{"compound": "ZrPd3Au4", "space_group": "Immm", "method": "DFT (r2SCAN)", "ħω_p [eV]": 4.46, "rms band velocity at the Fermi level [×10⁵ m/s]": 6.73, "λ × ρ_0 [×10⁻¹⁶ Ω m²]": 17.6, "smallest principal plasma frequency [eV]": 3.31, "plasma frequency along the direction where it is highest [eV]": 4.98, "ρλ along the most favorable axis [×10⁻¹⁶ Ω m²]": 13.9}
{"compound": "Ti6InSn", "space_group": "Pm-3", "method": "DFT (r2SCAN)", "site-resolved magnetic moment (Ti) [Bohr magnetons]": 0.82, "site-resolved magnetic moment (Sn) [Bohr magnetons]": -0.05}
{"compound": "Sn6Te5S", "space_group": "C2/m", "method": "r²SCAN+rVV10", "minimum tin–sulfur bond distance d_min [angstrom]": 2.97, "minimum tin–tellurium bond distance d_min [angstrom]": 3.11}
{"compound": "C7H7BrN2O", "space_group": "P21", "method": "r²SCAN+rVV10", "stiffness matrix element C44 [GPa]": 10.0, "stiffness matrix element C55 [GPa]": 5.7, "stiffness matrix element C66 [GPa]": 6.5, "stiffness matrix element C15 [GPa]": 0.4, "stiffness matrix element C25 [GPa]": -0.6, "stiffness matrix element C35 [GPa]": 1.5}
{"compound": "CaIrTeO6", "space_group": "P-31c", "method": "DFT (r2SCAN)", "remark": "without LO-TO splitting", "highest-frequency Γ mode without LO–TO splitting [cm-1]": 695}
{"compound": "Bi1.75V0.25Te3", "space_group": "R-3m", "system": "disordered solid solution", "method": "r²SCAN+rVV10", "mixing energy per atom (ΔE_mix) [meV atom⁻¹]": 9.8, "interaction parameter Ω [eV per shared site]": 0.224, "net spin magnetic moment per atom [μB/atom]": 0.10, "calculated density [g/cm³]": 7.44, "excess volume relative to Vegard's law [%]": 0.7}
{"compound": "CuClF10", "space_group": "P21/c", "method": "r²SCAN+rVV10", "K/G": 1.81, "longitudinal sound velocity [km/s]": 2.99, "transverse speed of sound [km/s]": 1.68, "average speed of sound [km/s]": 1.87, "Debye temperature (Θ_D) [K]": 239, "minimum lattice thermal conductivity κ_min [W m⁻¹ K⁻¹]": 0.65}
{"compound": "CoCr4Te8", "space_group": "P-3m1", "method": "r²SCAN with spin-orbit coupling, self-consistent", "MAE per unit volume K in r2SCAN with self-consistent spin-orbit coupling [MJ/m³]": 0.41, "magnetocrystalline anisotropy energy per magnetic site in r2SCAN with self-consistent spin-orbit coupling [meV]": 0.170}